Calculations on ZnMnFe₄O₈ (F4̄3m, #216) (temperature: 300, grain: 50, mass of: Zn, mass: 209.0) with Boltzmann equation in r²SCAN+U, with Zn's mass set to 209 (remark: without scattering by spins) yield an average lattice thermal conductivity at 300 K (BTE, r2SCAN+U) with the atomic mass of one element changed of 11.46 W/m-K, a phonon thermal conductivity κph in the best heat-conducting direction at 300 K with the mass of one atomic species altered (Boltzmann transport, r2SCAN with a Hubbard U correction) of 11.46 W/m-K, a minimum over directions of the lattice thermal conductivity κl at 300 K from r2SCAN+U Boltzmann transport with mass substitution on one element of 11.46 W/m-K, a r²SCAN+U Boltzmann-transport phonon thermal conductivity anisotropy factor (maximum/minimum) at 300 K with one element's atomic mass altered of 1.00, an isotopically pure κ_lat at 300 K (orientational average, phonon BTE, r²SCAN+U, mass substitution on one element) of 11.82 W/m-K and a κ_lat(300 K) along the a axis from the BTE with r2SCAN+U force constants and mass substitution on one element of 11.46 W/m-K.